First-principles data

At the r²SCAN level, a (103)-oriented surface of DyNb₂Ga₄ (I4/mmm, #139) shows a work function Φ of 3.81 eV.

At the r²SCAN level, the (21-30) surface of Zr3Nb2Ga3C (P63/mcm) shows a work function Φ of 4.52 eV.

At the r²SCAN level, a (110)-oriented surface of BaNiGaO (P4/nmm, #129) (treated as non-magnetic) shows a work function Φ of 2.49 eV.

At the r²SCAN level, a (201̄)-oriented surface of Mg₂Ag₂In (C2/c, #15) (outermost layer Mg, subsurface Ag₂In) shows a work function Φ of 4.22 eV.

According to r²SCAN, the (110) surface of W3P (I-42m) has a work function Φ of 4.18 eV.

At the r²SCAN level, a (101)-oriented surface of UFe₈Al₄ (I4/mmm, #139) (outermost layer UFe₂Al₂, subsurface Fe) shows a work function Φ of 3.98 eV.

According to r2SCAN+SOC, the (101) surface of CuInSn (P42/mmc) (10.9 Å film) has a work function Φ of 4.29 eV.

According to LDA, the (10-10) surface of Y3Pd2Ga3Ge (P-62m) (19.1 Å film) has a work function Φ of 3.01 eV.

According to vdW-DF-cx, a (101) film of BaMg (about 12 Å thick) has a work function Φ of 2.62 eV.

According to r²SCAN, a (112̄0)-oriented surface of La₃PdAg₂In₃ (P6̄2m, #189) (outermost layer half a layer of In, subsurface In) has a work function Φ of 3.35 eV.

At the r²SCAN level, a (100)-oriented surface of MgPdSi (P2₁/c, #14) (outermost layer MgSi, subsurface Pd) shows a work function Φ of 4.13 eV.

According to PBEsol, a (100)-oriented surface of BaCu₂P₂ (P4/nmm, #129) (t_film = 4.2 Å) has a work function Φ of 3.27 eV.

According to r²SCAN, a (001)-oriented surface of Ti₈C₄O₃ (C2/m, #12) (outermost layer Ti₄CO₂, subsurface Ti₄C₃O) has a work function Φ of 2.94 eV.

At the r²SCAN level, a (100)-oriented surface of Co₂₁Ge₂B₆ (Fm3̄m, #225) (outermost layer half a layer of Ge, subsurface B) shows a work function Φ of 4.60 eV.

According to r²SCAN, the (20-1) surface of W3Al2GeSi3 (C2) has a work function Φ of 4.44 eV.

According to r²SCAN, a (103)-oriented surface of MoRh₂ (Pnma, #62) has a work function Φ of 4.71 eV.

According to HSE06, a (112̄0)-oriented surface of PdPt₂NiGe₂ (P3m1, #156) (t_film = 6.0 Å) has a work function Φ of 4.79 eV.

According to PBEsol, a (112̄0)-oriented surface of Zr₄AlC₂Sb (P6̄m2, #187) (t_film = 8.3 Å) has a work function Φ of 3.42 eV.

According to r²SCAN, a (101)-oriented surface of Ti₃Pt₄Bi₂Sb₂ (I4̄2m, #121) (outermost layer Bi, subsurface Pt) has a work function Φ of 4.28 eV.

According to r²SCAN, a (0001)-oriented surface of Mg₃Co₂Ru (P3̄m1, #164) has a work function Φ of 3.46 eV.

At the r²SCAN level, a (101̄1)-oriented surface of KCu₃Te₃ (R3̄, #148) shows a work function Φ of 4.65 eV.

At the optB88-vdW level, the (100) surface of MgLaRhGe2 (I-4m2) (6.2 Å film) shows a work function Φ of 3.74 eV.

According to r²SCAN, the (211) surface of La4Rh3 (I-43d) (ending in La over La and Rh) has a work function Φ of 2.30 eV.

According to r²SCAN, a (103)-oriented surface of Sc₄In₂O (I4/mmm, #139) (outermost layer half a layer of ScO, subsurface In) has a work function Φ of 3.51 eV.